DFT results

Calculations on Sn$_3$Ge$_6$Si (R3m) with vdW-DF2 yield a formation enthalpy of 0.07 eV/atom.
Calculations on Ni$_2$BeAl (Fm$\bar{3}$m) with r2SCAN meta-GGA yield a formation enthalpy of -0.51 eV/atom.